Simulation summary

Calculations on ScTi2Zn9 in R-3m with r2SCAN yield a net magnetization of 0.24 μ_B/atom.

With r2SCAN, we obtain for ScSi in Pnma a net magnetization of 0.00 μ_B/atom.

Calculations on Ga2PtBa8 in C2/m with r²SCAN+rVV10 yield a net magnetization of 0.05 μ_B/atom.

With r2SCAN, we obtain for Fe2B7 in Pbam (remark: the magnetic order is undecided) a net magnetization of 0.00 μ_B/atom.

Calculations on CdHg3Cs2F12 in R-3m with r2SCAN yield a net magnetization of 0.00 μ_B/atom.

With HSE06, we obtain for UFeS3 in Cmcm (+2.4% uniaxial strain along [001]) (remark: doubtful: it relaxed to a cell whose proportions differ from the given one's by over 8%) a net magnetization of 1.20 μ_B/atom.

Calculations on stannite-type InMn2CuSe4 in I-42m (-0.5% [110] uniaxial strain) with vdW-DF-C09 yield a net magnetization of 0.00 μ_B/atom.

With r²SCAN+U, we obtain for CoCaF5 in C2/c a net magnetization of 0.00 μ_B/atom.

With r²SCAN+U, we obtain for CrAg2TlF8 in P2/m a net magnetization of 0.00 μ_B/atom.

With OFR2, we obtain for CuMn in Pmmm (periodic 1/1 multilayer) (remark: doubtful) a net magnetization of 0.29 μ_B/atom.

With PBEsol, we obtain for L12 NiPt3 (remark: doubtful) a net magnetization of 0.31 μ_B/atom.

Calculations on MoIrO6 in P21/c with r2SCAN yield a net magnetization of 0.00 μ_B/atom.

With r²SCAN+D4, we obtain for Li2S in P63/mmc a net magnetization of 0.00 μ_B/atom.

With r²SCAN+rVV10, we obtain for Ge2TeI2 in R-3m a net magnetization of 0.00 μ_B/atom.

Calculations on PuBaNa2Br8 in P2/m with r²SCAN+rVV10 yield a net magnetization of 0.33 μ_B/atom.

Calculations on Cu3In2P4O16 in P21/c with r2SCAN yield a net magnetization of 0.00 μ_B/atom.

With r2SCAN, we obtain for CrKF2Cl2 in P4/mmm (remark: not the ground state) a net magnetization of 0.50 μ_B/atom.

With r²SCAN+U, we obtain for In2NiO4 in P4122 a net magnetization of 0.00 μ_B/atom.

Calculations on AlFeSi in P4mm with r2SCAN yield a net magnetization of 0.00 μ_B/atom.

With revTPSS, we obtain for C15 Ru2La in Fd-3m a net magnetization of 0.00 μ_B/atom.

Calculations on Cu6Co in R-3m with vdW-DF2 yield a net magnetization of 0.19 μ_B/atom.

With vdW-DF-cx+U, we obtain for Hf2FeLiO6 in R3 a net magnetization of 0.50 μ_B/atom.

With r²SCAN+U, we obtain for PdNiLa2O6 in P21/c a net magnetization of 0.00 μ_B/atom.

Calculations on NdHI2 in P63/mmc (under +2.25% shear between [11-20] and [0001]) with r²SCAN+SOC yield a net magnetization of 0.75 μ_B/atom.